DFT results

Task: estimate the SevenNet-0 (machine-learned potential) result for LiInO (space group P4<sub>2</sub>22, no. 93).
Answer: unit-cell volume 204.8 Å³, number of formula units Z 4 and volume per atom 17.07 Å³

Task: estimate the r²SCAN result for Sn<sub>2</sub>Ca<sub>6</sub>P (space group P-62m, no. 189).
Answer: unit-cell volume 267.7 Å³ and number of formula units Z 1

Task: estimate the r2SCAN+rVV10 result for PdAgCs<sub>2</sub>Br<sub>5</sub> (space group P4/mmm, no. 123).
Answer: unit cell volume (Z = 1) 300.7 Å³

Q: What does WC give for hafnium mononitride (space group P-62m, no. 189)?
A: The cell volume (Z = 3) is 75.40 Å³.

Task: estimate the GGA-PBE result for WTaN (space group P3m1, no. 156).
Answer: conventional cell volume (Z = 1) 38.90 Å³

Q: What does r2SCAN+rVV10 give for Au2WSiTe5 (space group P-1)?
A: The unit cell volume (36 atoms) is 1015 Å³.

Task: estimate the r²SCAN result for CaPbBi2O6 (space group R3).
Answer: unit cell volume (hexagonal axes) 467.1 Å³, number of atoms in the cell 30 and volume per atom 15.57 Å³

Q: What does PBE+U give for FeRb<sub>2</sub>As<sub>2</sub>O<sub>7</sub> (space group Cc, no. 9)?
A: The volume of the unit cell is 993.6 Å³ and the number of atoms in the cell is 48.

Task: estimate the HSEsol result for SrHg7Zn24Se32 (space group Cm).
Answer: volume of the conventional unit cell 3067 Å³ and number of formula units Z 2

Q: What does r²SCAN give for HfTeH2 (space group Pmn21)?
A: The cell volume (Z = 2) is 110.8 Å³.

Q: What does MACE-MPA-0 (machine-learned potential) give for Zn<sub>3</sub>Pt<sub>2</sub>Rh (space group P4/mmm, no. 123)?
A: The volume of the unit cell is 85.58 Å³ and the number of formula units Z is 1.

Q: What does PET-OMat-S (machine-learned potential) give for CdTl<sub>2</sub>SiTe<sub>4</sub> (space group I-42m, no. 121)?
A: The cell volume (Z = 2) is 534.9 Å³.

Task: estimate the GGA-PBEsol result for TaZrSi (space group Imma, no. 74).
Answer: cell volume V 209.4 Å³ and number of atoms in the cell 12

Q: What does r2SCAN+rVV10 give for Pb<sub>4</sub>TaSe<sub>2</sub> (space group P-3m1, no. 164)?
A: The conventional cell volume (Z = 2) is 374.1 Å³.

Task: estimate the HSE06+D3(BJ) result for TaO2 (space group P-3m1).
Answer: unit cell volume 36.17 Å³ and number of atoms in the cell 3

Q: What does r²SCAN give for ZnCu<sub>2</sub>Pd<sub>9</sub> (space group P4/mmm, no. 123)?
A: The volume of the conventional unit cell (12 atoms) is 171.1 Å³ and the volume per atom is 14.26 Å³.

Task: estimate the vdW-DF3-opt1 result for TaAu<sub>3</sub>SeTe<sub>3</sub> (space group R3m, no. 160).
Answer: unit-cell volume (hexagonal axes, 24 atoms) 702.2 Å³ and volume per atom 29.26 Å³

Task: estimate the r2SCAN+rVV10 result for Cd<sub>2</sub>CaSr<sub>2</sub>Sb<sub>2</sub>F<sub>4</sub> (space group I4/mmm, no. 139).
Answer: cell volume 453.0 Å³, number of atoms in the cell 22 and volume per atom 20.59 Å³

Q: What does LDA give for WY<sub>2</sub>N<sub>4</sub> (space group Fddd, no. 70)?
A: The unit cell volume is 802.2 Å³, the number of formula units Z is 8 and the volume per atom is 14.33 Å³.

Task: estimate the r²SCAN result for VMgF<sub>6</sub> (space group I4/mmm, no. 139).
Answer: unit cell volume 220.7 Å³, number of formula units Z 2 and volume per atom 13.80 Å³

Task: estimate the r²SCAN result for Zn<sub>2</sub>PtBaP (space group I4mm, no. 107).
Answer: cell volume (10 atoms) 203.7 Å³ and volume per atom 20.37 Å³

Q: What does rVV10 give for C3H9ClSi (space group P21/m)?
A: The unit cell volume is 298.2 Å³ and the number of atoms in the cell is 28.

Task: estimate the LDA result for Pt<sub>2</sub>Ge<sub>2</sub>TeS (space group P2<sub>1</sub>, no. 4).
Answer: unit cell volume (12 atoms) 221.1 Å³

Q: What does GGA-PBEsol give for Al4PAs3 (space group Pm)?
A: The conventional cell volume is 178.2 Å³ and the number of formula units Z is 1.